Within r²SCAN, monoclinic AgSnO(AsO4) [C2/c] is found to have a hole eff. mass (b direction) of 2.8 m0, a hole effective mass at 8° from [101] of 4.8 m0 and a hole effective mass at 11° from [10−1] of 5.3 m0.
Within r²SCAN, hexagonal Ca6MnN5 [P63/mcm] is found to have a mh* (ab plane) of 44 m0 and a hole effective mass along [001] of 18 m0.
orthorhombic rhodium(III) phosphate [Imma] was studied in r²SCAN, where its hole eff. mass (b direction) equals 3.1 m0, its hole effective mass along [001] equals 3.3 m0 and its hole mass along the a-axis equals 4.7 m0.
Within r2SCAN+U, tetragonal ZnCoGeO4 [P4122] is found to have a mh* (ab plane) of 26 m0 and a hole effective mass along [001] of 37 m0.
monoclinic Mg2MnTe3 [Cc] was studied in r2SCAN+rVV10, where its hole eff. mass (5° from a) equals 1.3 m0, its hole eff. mass (b direction) equals 1.4 m0 and its hole eff. mass (5° from ab-plane normal) equals 4.7 m0.
tetragonal RbK2TaTe4 [I-42m] was studied in r2SCAN+rVV10, where its mh* (ab plane) equals 0.89 m0 and its hole effective mass along [001] equals 0.85 m0.
orthorhombic C6H6N4NiS2 [P212121] was studied in r2SCAN+rVV10, where its hole mass along the a-axis equals 4.7 m0 and its hole effective mass along [001] equals 18 m0.
Within r2SCAN+rVV10, triclinic C19H10O3 [P-1] is found to have a hole effective mass at 9° from [01−1] of 2.3 m0, a hole effective mass at 10° from [1−1−1] of 2.7 m0 and a hole effective mass at 27° from [111] of 3.0 m0.
CsMnTiBr6 [C2] was studied in r2SCAN+U+rVV10, where its hole mass along the a-axis equals 2.4 m0 and its hole effective mass along [001] equals 48 m0.
Within r²SCAN, tetragonal KNa2TaO4 [I-42m] is found to have a mh* (ab plane) of 8.5 m0 and a hole effective mass along [001] of 5.5 m0.
Cs2RbF3 [I4/mmm] was studied in r²SCAN, where its mh* (ab plane) equals 1.5 m0 and its hole effective mass along [001] equals 42 m0.
Within r2SCAN+rVV10, triclinic C9H10HoN3O9 [P-1] is found to have a hole effective mass along [001] of 2.8 m0 and a mh* (3° from a*) of 27 m0.
monoclinic C20H22O4 [C2] was studied in r2SCAN+rVV10, where its hole eff. mass (b direction) equals 2.5 m0 and its hole effective mass at 8° from [101] equals 14 m0.
orthorhombic HfSnTe4 [Cmc21] was studied in r2SCAN+rVV10, where its hole effective mass along [001] equals 0.21 m0, its hole eff. mass (b direction) equals 0.63 m0 and its hole mass along the a-axis equals 0.90 m0.
Within r2SCAN+rVV10, orthorhombic Rb2MnS3 [Cmce] is found to have a hole mass along the a-axis of 1.3 m0, a hole effective mass along [001] of 3.0 m0 and a hole eff. mass (b direction) of 6.1 m0.
Within r2SCAN+rVV10, monoclinic BaSeS2 [C2/c] is found to have a hole band mass in a direction inclined at 19° to [001] of 0.53 m0, a mh* (19° from a*) of 0.87 m0 and a hole eff. mass (b direction) of 6.7 m0.